Fe5SiB2 in I4/mcm, No. 140, (001) face
functional: the study of adsorption in BEEF-vdW (on RPBE's structures)
standard deviation of the oxygen adsorption energy over the BEEF-vdW ensemble: 0.26 eV